First-principles data

Formula  Symmetry  Theory  Result
tin selenide (SnSe)  No. 36  r2SCAN+rVV10  cell volume (Z = 4) 217.4 Å³
Ti3PtSi4  P21/m  DFT-PBE  volume of the conventional unit cell (Z = 2) 240.0 Å³
magnesium palladium oxide (Mg2PdO4)  No. 65  hybrid DFT (HSE06)  unit cell volume 150.9 Å³; number of formula units Z 2
In1 Si1 Te4 Tl1 Zn1  No. 23  hybrid DFT (HSE06)  conventional cell volume (16 atoms) 494.6 Å³; volume per atom 30.91 Å³
O16 Po4 Sn1 Ti3  No. 5  r2SCANh  volume of the conventional unit cell (Z = 2) 575.5 Å³; volume per atom 11.99 Å³
MnWO4  P2/c  DFT-PBEsol  conventional cell volume (12 atoms) 133.1 Å³
intermetallic ScPt4In3  No. 12  hybrid DFT (HSE06)  conventional cell volume (16 atoms) 286.9 Å³; volume per atom 17.93 Å³
intermetallic IrSn2  No. 225  SCAN  volume of the unit cell 252.4 Å³; number of formula units Z 4